Computed values

NaScRuH₆ (F4̄3m, No. 216) was studied in PET-OMAD-S (machine-learned potential), where its cell volume V (Z = 4) equals 301.6 Å³.
Within r²SCAN, CuTiS₂ (P3̄m1, No. 164) is found to have a unit-cell volume (Z = 1) of 60.80 Å³.
Within r²SCAN, Ag₂VO₂(AsO₄) (P1̄, No. 2) is found to have a unit cell volume (20 atoms) of 261.6 Å³.
Within GGA-PBEsol, TaB₁₂ (Fm3̄m, No. 225) is found to have a unit-cell volume of 389.7 Å³ and a number of atoms in the cell of 52.
Within SevenNet-0 (machine-learned potential), ordered W₀.₅Mo₀.₅ (R3̄m, No. 166) is found to have a unit cell volume (hexagonal axes) of 98.08 Å³ and a number of atoms in the cell of 6.
CsAsH (C2/m, No. 12) was studied in r²SCAN, where its unit-cell volume equals 355.4 Å³ and its number of atoms in the cell equals 12.
Sc5Si3 (P63/mcm) was studied in PBE0, where its cell volume (Z = 2) equals 311.5 Å³.
Ba₂AgNiSb₂ (P6̄m2, No. 187) was studied in GAM, where its conventional cell volume (6 atoms) equals 194.2 Å³.
Within MACE-MPA-0 (machine-learned potential), Ti₄NbCo (P4/mmm, No. 123) (remark: doubtful: it relaxed to a cell whose proportions differ from the given one's by over 8%) is found to have a cell volume V of 95.67 Å³ and a number of atoms in the cell of 6.
AlB2-type ZrB2 (P6/mmm) was studied in GGA-PBEsol, where its conventional cell volume equals 30.23 Å³ and its number of formula units Z equals 1.
Within r²SCAN, Nb₄Co₃Ir (Pm, No. 6) is found to have a unit cell volume of 118.8 Å³ and a number of atoms in the cell of 8.
Within GGA-PBEsol, In₅AsSb₄ (R3m, No. 160) is found to have a cell volume (hexagonal axes) of 997.0 Å³ and a number of formula units Z of 3.
ordered Cd₀.₂₅Mg₀.₇₅S (R3̄m, No. 166) was studied in HSE, where its unit cell volume (hexagonal axes) equals 437.8 Å³, its number of atoms in the cell equals 24 and its volume per atom equals 18.24 Å³.
Within GFN1-xTB (tight binding), ordered Hf₀.₂Ti₀.₈N (R3̄m, No. 166) is found to have a volume of the conventional unit cell (hexagonal axes, 30 atoms) of 281.1 Å³ and a volume per atom of 9.369 Å³.
BaSr₃Ir₄ (Pm, No. 6) was studied in GGA-PBEsol, where its unit cell volume equals 221.5 Å³, its number of formula units Z equals 1 and its volume per atom equals 27.69 Å³.
U₂TiS₅ (Pnma, No. 62) was studied in r²SCAN, where its conventional cell volume equals 633.3 Å³, its number of atoms in the cell equals 32 and its volume per atom equals 19.79 Å³.
Ca2NiPtGa (Cm) was studied in r²SCAN, where its conventional cell volume (10 atoms) equals 201.4 Å³.
Ti₂TaCu₆ (P6/mmm, No. 191) was studied in EAM (force field), where its unit-cell volume equals 125.1 Å³ and its number of atoms in the cell equals 9.
Within r²SCAN, magnesium metavanadate (C2/c, No. 15) is found to have a unit cell volume of 485.6 Å³ and a number of formula units Z of 4.
SrAu2Sb2 (P21/m) was studied in r2SCAN+rVV10, where its volume of the unit cell equals 253.6 Å³ and its number of formula units Z equals 2.
Cs2Cd2SSe2 (C2/m) was studied in DFT-LDA, where its cell volume equals 440.2 Å³ and its number of formula units Z equals 2.
Within r²SCAN, Cu₃In₂GaO₆ (C2/m, No. 12) is found to have a volume of the conventional unit cell (24 atoms) of 304.5 Å³.
Al₄PAs₃ (Cm, No. 8) was studied in GFN1-xTB (tight binding), where its unit cell volume equals 344.7 Å³, its number of formula units Z equals 2 and its volume per atom equals 21.54 Å³.
Within PET-OMAD-S (machine-learned potential), Mo2VSi2 (P4/mbm) is found to have a cell volume (Z = 2) of 137.0 Å³.
Within rev-vdW-DF2, Hg₆S₃Se₂Te (P3m1, No. 156) is found to have a unit cell volume (Z = 1) of 356.2 Å³.
Within GGA-PBEsol, Ca₅MgSSe₅ (Cm, No. 8) is found to have a unit cell volume of 575.4 Å³ and a number of formula units Z of 2.
cesium chromate (P3̄m1, No. 164) was studied in r2SCAN+U, where its unit cell volume (14 atoms) equals 310.9 Å³.
Rb₃Fe(PO₄)₂ (C2/m, No. 12) was studied in r2SCAN+U, where its unit cell volume (Z = 2) equals 408.5 Å³.
TiCrCN (P4/mmm, No. 123) was studied in GGA-PBEsol (remark: not the ground state), where its unit cell volume equals 36.38 Å³ and its number of atoms in the cell equals 4.
kesterite CZTS was studied in PET-OMat-S (machine-learned potential), where its unit cell volume equals 325.5 Å³ and its number of formula units Z equals 2.
Within MACE-MPA-0 (machine-learned potential), Sr₂CaNi₃Si₆ (C2/m, No. 12) is found to have a volume of the unit cell (Z = 2) of 445.2 Å³.
Within GGA-PBEsol, ordered Mg₀.₅Cd₀.₅Te (Pm, No. 6) is found to have a unit cell volume of 270.9 Å³ and a number of atoms in the cell of 8.